Simulation summary

MgLa₃O [Pm3̄m, cubic], (111) slab, top layer a half layer of O, then La₃Mg
functional: r2SCAN+rVV10
outer atoms move out from slab middle (O): -0.59 Å

C14 Cr₂Ta, (101̄0) slab, top layer a half layer of Cr, then 2 Cr and Ta₂Cr
functional: DFT-r2SCAN
outer atoms move out from slab middle (Cr): -0.15 Å

rock-salt NiO, (210) slab, top layer NiO, then NiO
functional: r2SCAN+U
outer atoms move out from slab middle (O): -0.05 Å
outer atoms move out from slab middle (Ni): -0.09 Å

Zn₃AuLa [Cmcm, orthorhombic], (101) slab, top layer Zn, then LaAuZn
functional: DFT-r2SCAN
outer atoms move out from slab middle (Zn): -0.12 Å

Li4NpO5 [I4/m], (001) surface, ending in Li4NpO5 over Li4NpO5
functional: DFT-r2SCAN
outer atoms move out from slab middle (Np): 0.04 Å
outer atoms move out from slab middle (Li): -0.16 Å

Sn₂Ni₄Ca [I4/mcm, tetragonal], (101) slab, top layer Ni, then Sn
functional: DFT-r2SCAN
outer atoms move out from slab middle (Ni): -0.31 Å

BaMg2O3 [Immm], (011) surface, ending in half a plane of Ba over O
functional: DFT-r2SCAN
outer atoms move out from slab middle (Ba): -0.22 Å

Pb₂K₆O₅ [P1̄, triclinic], (101) slab, top layer O, then 2 K
functional: DFT-r2SCAN
outer atoms move out from slab middle (O): -1.23 Å

BiNi [Cmcm, orthorhombic], (001) slab, top layer a half layer of BiNi, then BiNi
functional: DFT-r2SCAN
outer atoms move out from slab middle (Ni): -0.33 Å
outer atoms move out from slab middle (Bi): -0.06 Å

Ca₂GeB₂O₇ [P4̄2₁m, tetragonal], (201) slab, top layer O, then O, O and B
functional: DFT-r2SCAN
outer atoms move out from slab middle (O): -0.14 Å

Cr₂Yb₂C₃ [C2/m, monoclinic], (001) slab, top layer Yb, then C
functional: DFT-r2SCAN
outer atoms move out from slab middle (Yb): -0.02 Å

ZrBaSiO₅ [C2/c, monoclinic], (100) slab, top layer O, then O and BaZrSiO
functional: DFT-r2SCAN
outer atoms move out from slab middle (O): -0.17 Å